First-principles data

AgInTe2 [P21] by DFT (PBEsol) => volume of the conventional unit cell (Z = 4) 530.4 Å³
hexagonal Tc₄MoN₃ [P-6m2] by DFT (r2SCAN) => volume of the conventional unit cell 87.04 Å³, number of atoms in the cell 8
monoclinic Pd₉BaCs₅Se₁₂ [Cm] by DFT (r2SCAN) => volume of the conventional unit cell 1577 Å³, number of formula units Z 2
tetragonal dimolybdenum nitride [I4₁/amd] by DFT (r2SCAN) => volume of the conventional unit cell 143.5 Å³, number of formula units Z 4